First-principles data

Q: What does r2SCAN give for Y12Ni6Sn(110) surface in Im-3 (outermost layer YNi, subsurface 2 Y)?
A: The work function is 3.3 eV.

Task: estimate the r2SCAN+rVV10 result for NbSeS(100) surface in Pnma.
Answer: work function 5.8 eV

Q: What does r2SCAN+rVV10 give for Rb2HgAsBr6(211) surface in Fm-3m?
A: The work function is 4.7 eV.

Q: What does HSE06 give for Mn2IrN(11-20) surface in P-6m2 (film thickness 9.2 Å) (remark: doubtful)?
A: The work function is 4.1 eV.

Q: What does optB86b-vdW give for Pt2Sn5(10-11) surface in R-3m (film thickness 11.7 Å)?
A: The work function is 4.3 eV.

Task: estimate the HISS result for Mg2La3Pt2AuIn(010) surface in Amm2 (film thickness 13.2 Å).
Answer: work function 2.8 eV

Q: What does r2SCAN+rVV10 give for the (110) surface of NiOsSb4 in C2/m (no spin)?
A: The work function is 4.8 eV.

Q: What does PBEsol give for Ti2VMo2(01-15) surface in R-3m?
A: The work function is 4.6 eV.

Q: What does r2SCAN give for Y3Cu5(021) surface in Cmcm?
A: The work function is 3.2 eV.

Q: What does r2SCAN give for Ta2W4Mo(11-20) surface in R-3m?
A: The work function is 4.8 eV.

Q: What does r2SCAN give for ScInO(10-17) surface in R-3m?
A: The work function is 3.3 eV.

Task: estimate the r2SCAN result for YRhSi(101) surface in Pnma (outermost layer Y2Si, subsurface Rh).
Answer: work function 2.9 eV

Q: What does r2SCAN give for Fe9Si(101) surface in P4/mmm?
A: The work function is 3.9 eV.

Q: What does r2SCAN give for YGa3Al2(11-20) surface in P-3m1 (film thickness 11.3 Å)?
A: The work function is 4.1 eV.

Task: estimate the r2SCAN result for CaAg2(011) surface in Imma (outermost layer CaAg, subsurface Ag).
Answer: work function 3.0 eV

Q: What does r2SCAN give for Heusler Co2MnSi(100) surface in Fm-3m (outermost layer MnSi, subsurface 2 Co)?
A: The work function is 3.6 eV.

Q: What does r2SCAN give for TaRu3(221) surface in Pm-3m?
A: The work function is 4.4 eV.

Q: What does r2SCAN give for FePd7(100) surface in Fm-3m (outermost layer FePd3, subsurface 4 Pd)?
A: The work function is 4.9 eV.

Task: estimate the r2SCAN+rVV10 result for Ca3In4Sn(114) surface in Cmcm.
Answer: work function 3.8 eV

Q: What does r2SCAN give for the (010) surface plane of tantalum diarsenide (TaAs2) in C2/m (film thickness 8.4 Å) (remark: doubtful)?
A: The work function is 4.7 eV.

Task: estimate the r2SCAN result for ThCr2Si2-type SrCo2Si2(103) surface (spin-paired calculation).
Answer: work function 3.5 eV

Q: What does r2SCAN give for YRhGa(100) surface in Pnma (outermost layer Y, subsurface Ga)?
A: The work function is 2.8 eV.

Q: What does r2SCAN give for the (011) surface of Ba24Sr11ZrO36 in Pmmm?
A: The work function is 2.2 eV.